Computed values

crystal, functional, result
P63/mmc Dy(10-10) on Pm-3m TlCl(100), r2SCAN+rVV10, minimum distance across the interface d_min 2.64 Å
orthorhombic Ba2PdF6(100)/cubic Si(100) interface, r2SCAN+rVV10, minimum distance across the interface d_min 1.63 Å
P-6m2 NbN(10-10) on Pnnm PtO2(110), r2SCAN+rVV10, minimum distance across the interface d_min 2.12 Å; dipole potential step across the interface -1.59 eV
Fm-3m NiSi2(111) on P63mc ZnO(0001)A, r2SCAN+rVV10, minimum distance across the interface d_min 1.66 Å; dipole potential step across the interface 1.17 eV